First-principles data

Ba3Ge(PF6)8 [C2] was studied in HSE06+D3, where its unit cell volume (Z = 2) equals 1774 Å³. Na5PO4Te [P4/nmm] was studied in DFT (r2SCAN), where its unit cell volume equals 415.3 Å³ and its number of atoms in the cell equals 22. Within DFT (r2SCAN), CaIrMnSi2 [I-4m2] is found to have a unit cell volume (10 atoms) of 165.2 Å³. NiAgPt5 [R3m] was studied in DFT (r2SCAN), where its unit cell volume (hexagonal axes, Z = 3) equals 314.7 Å³ and its volume per atom equals 14.99 Å³. Sr6CuAg5Zn6 [P-62m] was studied in DFT-PBEsol, where its unit cell volume equals 419.6 Å³, its number of atoms in the cell equals 18 and its volume per atom equals 23.31 Å³. Within PW91, InGaAlP3 [P3m1] is found to have a unit cell volume (6 atoms) of 138.2 Å³ and a volume per atom of 23.03 Å³. Within DFT (r2SCAN), GaAl3N4 [Pmn2_1] is found to have a unit cell volume of 170.2 Å³, a number of formula units Z of 2 and a volume per atom of 10.64 Å³. SrScSb [I4/mmm] was studied in DFT-PBEsol, where its unit cell volume (Z = 4) equals 350.6 Å³. Ag2CdSiSeTe3 [Cm] was studied in hybrid DFT (HSE06), where its unit cell volume (16 atoms) equals 482.9 Å³ and its volume per atom equals 30.18 Å³. ZrTa2Fe3 [P4/mmm] was studied in hybrid DFT (HSE06) (remark: doubtful), where its unit cell volume (6 atoms) equals 96.38 Å³ and its volume per atom equals 16.06 Å³. Within DFT (r2SCAN), MgZn2O3 [Imm2] is found to have a unit cell volume of 141.6 Å³ and a number of formula units Z of 2. aluminum tantalate [C2/m] was studied in PET-MAD-S 1.6+D3(BJ) (machine-learned potential), where its unit cell volume equals 280.1 Å³ and its number of atoms in the cell equals 24. Within EAM (force field), ordered W0.25Mo0.75 [C2/m] is found to have a unit cell volume (16 atoms) of 252.1 Å³. Within PET-MAD-S 1.6 (machine-learned potential), WC-type ZrSe is found to have a unit cell volume (Z = 1) of 40.62 Å³. Within DFT (LDA), Rb2K2Ag2AsP [Pm] is found to have a unit cell volume of 224.3 Å³ and a number of formula units Z of 1. Within DFT (r2SCAN), CsNb9C6Se6 [P-31m] is found to have a unit cell volume of 406.6 Å³ and a number of atoms in the cell of 22. Within DFT-PBEsol, hafnium monoboride [Cmcm] is found to have a unit cell volume (8 atoms) of 101.4 Å³. Zr4C3P [Pm-3m] was studied in LAK, where its unit cell volume equals 118.5 Å³ and its number of atoms in the cell equals 8. Within DFT-PBE, K2BiNbO6 [Fm-3m] is found to have a unit cell volume of 561.3 Å³ and a number of formula units Z of 4. Within r2SCAN+U+rVV10, VO[BO2F(OH)] [P-1] is found to have a unit cell volume (32 atoms) of 366.7 Å³ and a volume per atom of 11.46 Å³. Zn4TeS2Se [Pm] was studied in DFT-PBEsol, where its unit cell volume equals 176.9 Å³, its number of formula units Z equals 1 and its volume per atom equals 22.12 Å³. Within DFT (r2SCAN), ordered Mg0.25Hg0.25Zn0.5Se0.5S0.5 [Cm] is found to have a unit cell volume of 375.4 Å³ and a number of atoms in the cell of 16. Within PET-OMat-S (machine-learned potential), LaNiCu2 [R3m] is found to have a unit cell volume (hexagonal axes, Z = 3) of 217.9 Å³. Within r2SCAN0, Hf7WO16 [Fm-3m] is found to have a unit cell volume (96 atoms) of 1014 Å³. Cu2Fe3S10 [P2/m] was studied in DFT-PBE, where its unit cell volume (Z = 1) equals 238.4 Å³. AgAu3Al2 [Amm2] was studied in DFT-PBEsol, where its unit cell volume equals 192.9 Å³ and its number of formula units Z equals 2. HfTa3Mn2Au18 [I4mm] was studied in DFT (r2SCAN), where its unit cell volume equals 849.9 Å³ and its number of atoms in the cell equals 48. K2Ba5F12 [R-3m] was studied in r2SCAN+rVV10, where its unit cell volume (hexagonal axes) equals 2291 Å³, its number of atoms in the cell equals 114 and its volume per atom equals 20.10 Å³. Within r2SCANh, SrCu2As2 [I4/mmm] is found to have a unit cell volume of 188.2 Å³ and a number of atoms in the cell of 10. Within DFT (r2SCAN), ordered Ba0.25Sr0.75S [P4/mmm] is found to have a unit cell volume of 233.0 Å³ and a number of atoms in the cell of 8. MnPaGe2O8 [I-4m2] was studied in r2SCAN+U, where its unit cell volume equals 293.3 Å³, its number of atoms in the cell equals 24 and its volume per atom equals 12.22 Å³. Within DFT-PBEsol, Sr5CaN2Bi2 [I4/mmm] is found to have a unit cell volume of 539.0 Å³ and a number of formula units Z of 2.